First-principles data

compound; symmetry; case; measured; functional; remark; result
Cu2ZnSiTe3S; Cm; V_Si, at the chemical potential limit most favorable to the defect; -; r²SCAN with HSE06 band edges; -; "formation energy at the VBM for charge state +2 2.07 eV; formation energy at the VBM for charge state +1 2.32 eV; formation energy at the VBM for charge state -4 5.57 eV"
ordered CdSiAs1.5P0.5; C2; -; -; r2SCAN; -; "phonon cut-off frequency ν_max 467 cm⁻¹; maximum ωLO(Γ) 467 cm⁻¹; first moment of the normalized phonon density of states 212 cm⁻¹; Debye temperature ΘD based on the mean phonon frequency ⟨ω⟩ 407 K; maximum phonon gap 82 cm⁻¹; vibrational zero-point energy 39.5 meV/atom"
Ta4Pd3Te16; C2/m; -; -; r²SCAN+rVV10; -; "reflectance at 450 nm 41 %; reflectance at 550 nm 44 %; reflectance at 633 nm 48 %; reflectance at 650 nm 49 %"
EuCOB; Cm; -; -; r2SCAN; -; "barrier height for polarisation switching, upper bound 163 meV/atom; upper limit on the depth of the polar energy well 145 meV/atom; upper bound on the ideal switching field 170 MV/cm; E_nonpolar − E_polar 145 meV/atom"
Lu3O4At; P4/mmm; -; -; r2SCAN; -; bulk modulus B0 74 GPa
InSb5Te9; P3m1; neutral Te vacancy (site 5 of 9), 45-atom cell, from the pure elements; -; LDA; -; energy of formation 1.5 eV
Cs4SmTb3Se8; R-3m; -; -; HSE06; 4f levels left out; theoretical bandgap 2.5 eV
SiGe (110) (F-43m) on a FeS2 (100) (Pa-3) substrate; -; -; -; r²SCAN+rVV10; -; "ideal work of separation 1.48 J/m²; minimum interfacial distance 2.22 Å; interface dipole 0.294 eV"
SrAuAs; P-6m2; -; -; PBEsol; -; lowest optical-branch frequency at the BZ center (negative for an imaginary mode) 42.34 cm⁻¹
CdCuAs; I4_1md; -; -; PBEsol; -; mean atomic volume 18 Å3/atom
Ti3Mn3SiAs2; P-62m; -; -; r2SCAN; -; "C11 221 GPa; C12 65.7 GPa; C13 86.4 GPa; C33 196 GPa; C44 96.1 GPa"
TlLaTe2; R3m; -; -; WC; -; mean atomic volume 37 Å3/atom
Cs2EuI4; I4/mmm; -; -; r²SCAN+rVV10; -; "absolute value of the spin moment μS at the Eu site (SOC included) 6.88 μB; total spin moment (SOC included) 6.98 μB per formula unit"
Bi2OSe2; P4/nmm; hole carriers; -; HSE06 + SOC; -; "maximum PF/τ at room temperature with a Seebeck coefficient of at least 100 μV/K in magnitude 13 ×10¹⁰ W/(m K² s); maximum PF/τ at 600 K with a Seebeck coefficient of at least 100 μV/K in magnitude 25 ×10¹⁰ W/(m K² s)"
FeGeAl; I4mm; -; -; PBEsol; -; net magnetic moment μ 0.3 μB/atom
BiCu(PO4)2; P2_1/m; -; -; HSE06; -; "magnitude of the largest Cu magnetic moment within atomic spheres 0.78 μB; magnitude of the largest O magnetic moment within atomic spheres 0.12 μB"
Nb2Ir2GaBi; I-42d; -; -; r2SCAN; -; mean atomic volume 20 Å3/atom
AlB3N3Sb; R3m; -; -; AM05; -; mean atomic volume 10 Å3/atom
chalcopyrite ZnSiP2; I-42d; +1.6% uniaxial strain along [100]; -; PBEsol; -; "lowest optical-branch frequency at the BZ center (negative for an imaginary mode) 100.7 cm⁻¹; mean phonon thermal conductivity κph at a temperature of 300 K 25.18 W/m-K; κ_lat ⊥ c at room temperature 24.55 W/m-K; phonon thermal conductivity along the c-axis at room temperature 26.42 W/m-K; directionally averaged lattice thermal conductivity at room temperature without isotope scattering 26.06 W/m-K"
copper aluminum sulfide; P-4m2; -; CuAlS2 (chalcopyrite, I-42d): refractive index = 2.4; r2SCAN; -; "refractive index n⊥ for polarisation normal to c 2.411; refractive index nc (E ∥ c) 2.489"
CuAl2 (101) (I4/mcm) on a CuBSe2 (110) (I-42d) substrate; -; -; -; r²SCAN+rVV10; this method failed a lab check: work of separation; ideal work of separation 1.00 J/m²
Ba8PdPt2Au; P2/m; -; -; r2SCAN; -; (ρλ)_max (worst transport axis) 60.4 ×10⁻¹⁶ Ω m²
V3PtBe8; P3m1; -; -; r2SCAN; -; "mean Bader effective charge QB of V 0.61 e; mean Bader effective charge QB of Pt -3.28 e"
ScInS2; R-3m; In_S; -; HSE06; further charges may be stable; "(+/3+) transition level above the valence band 0.45 eV; (+/3+) transition level below the conduction band 0.38 eV; (-/+) transition level above the valence band 0.46 eV; (-/+) transition level below the conduction band 0.37 eV; (3-/-) transition level above the valence band 0.78 eV; (3-/-) transition level below the conduction band 0.05 eV"